Computed values

ZnGaCr4S8 (space group #216) was studied in r²SCAN, where its states at the Fermi level per eV per atom of its element (Zn 3d) equals 0.005, its states at the Fermi level per eV per atom of its element (Ga 4s) equals 0.17, its states at the Fermi level per eV per atom of its element (Ga 4p) equals 0.20, its states at the Fermi level per eV per atom of its element (Cr 3d) equals 0.71 and its states at the Fermi level per eV per atom of its element (S 3p) equals 0.12. TiNbMoCo (space group #216) was studied in r²SCAN, where its states at the Fermi level per eV per atom of its element (Ti 3d) equals 0.37, its states at the Fermi level per eV per atom of its element (Nb 4d) equals 0.41, its states at the Fermi level per eV per atom of its element (Mo 4d) equals 0.32 and its states at the Fermi level per eV per atom of its element (Co 3d) equals 0.23. Within r²SCAN, Ca2Au5Si3 (space group #36) is found to have a states at the Fermi level per eV per atom of its element (Ca 3d) of 0.30, a states at the Fermi level per eV per atom of its element (Au 5d) of 0.10 and a states at the Fermi level per eV per atom of its element (Si 3p) of 0.47. Sr4CuAgN2 (space group #38) was studied in r²SCAN, where its states at the Fermi level per eV per atom of its element (Sr 4d) equals 0.077, its states at the Fermi level per eV per atom of its element (Cu 3d) equals 0.013, its states at the Fermi level per eV per atom of its element (Ag 4d) equals 0.006 and its states at the Fermi level per eV per atom of its element (N 2p) equals 0.067.